First-principles data

Crystal  Space group  Functional  Remark  Result
SrPbSn2O6  R3  DFT (PBEsol)  -  cell volume V (hexagonal axes) 449.4 Å³; number of formula units Z 3; volume per atom 14.98 Å³
Ba3Ta2Se9  P21/c  BLYP  it relaxed far from the starting structure  cell volume V (56 atoms) 1938 Å³
SrSO4·H2O  C2/c  r2SCAN+rVV10  -  cell volume V (Z = 4) 496.1 Å³; volume per atom 13.78 Å³
Hf2SnS5Se  P3m1  PET-OMAD-S+D3(BJ) (machine-learned potential)  -  cell volume V 188.4 Å³; number of atoms in the cell 9
ReAlPb  I4mm  WC  -  cell volume V 105.6 Å³; number of formula units Z 2; volume per atom 17.61 Å³
Nd2Co3Sb4  Ibam  DFT (PBE)  -  cell volume V 776.2 Å³; number of formula units Z 4
Zr2HgAl  P4/mmm  SOGGA  -  cell volume V 77.62 Å³; number of atoms in the cell 4; volume per atom 19.40 Å³
MgZn2S3  P3m1  PBEsol+D3  -  cell volume V (12 atoms) 237.5 Å³
hexagonal diamond Si  -  GFN1-xTB (tight binding)  -  cell volume V (4 atoms) 88.11 Å³; volume per atom 22.03 Å³
Na3LiBr4  Cmc21  DFT (PBE)  -  cell volume V 870.4 Å³; number of formula units Z 4
Ge5Se4Te  I4/mmm  r2SCAN meta-GGA  -  cell volume V 463.3 Å³; number of formula units Z 2
CuAl  P6/mmm  SCAN  -  cell volume V 87.02 Å³; number of formula units Z 3; volume per atom 14.50 Å³